CaNbSbO6 (P-31c), at 600 K / r²SCAN / phonon frequency below which 50% of the heat is carried for a grain size of 100 nm: 76 cm-1 / phonon frequency below which 90% of the heat is carried for a grain size of 100 nm: 243 cm-1
RbY2CuS4 (Cmcm, orthorhombic), T = 300 K / r²SCAN / phonon frequency below which 50% of the heat is carried for a grain size of 100 nm: 60 cm-1 / phonon frequency below which 90% of the heat is carried for a grain size of 100 nm: 131 cm-1
CaAl4Te7 (Pmn2_1, orthorhombic), T = 600 K / r2SCAN+rVV10 / phonon frequency below which 50% of the heat is carried for a grain size of 100 nm: 31 cm-1 / phonon frequency below which 90% of the heat is carried for a grain size of 100 nm: 90 cm-1
BiZn2SbO6 (R3, rhombohedral), T = 300 K / r²SCAN / phonon frequency below which 50% of the heat is carried for a grain size of 100 nm: 48 cm-1 / phonon frequency below which 90% of the heat is carried for a grain size of 100 nm: 290 cm-1
Fe(TeO3)F (P21/c), at 600 K / r2SCAN+U / phonon frequency below which 50% of the heat is carried for a grain size of 100 nm: 61 cm-1 / phonon frequency below which 90% of the heat is carried for a grain size of 100 nm: 236 cm-1
YScS3 (Pnma, orthorhombic), T = 600 K / r²SCAN / phonon frequency below which 50% of the heat is carried for a grain size of 100 nm: 72 cm-1 / phonon frequency below which 90% of the heat is carried for a grain size of 100 nm: 259 cm-1
ordered CdSnSb0.5As1.5 (C2, monoclinic), T = 300 K / r2SCAN+rVV10 / phonon frequency below which 50% of the heat is carried for a grain size of 100 nm: 42 cm-1 / phonon frequency below which 90% of the heat is carried for a grain size of 100 nm: 104 cm-1
Na3LiP2O7 (C222_1, orthorhombic), T = 300 K / r²SCAN / phonon frequency below which 90% of the heat is carried for a grain size of 100 nm: 475 cm-1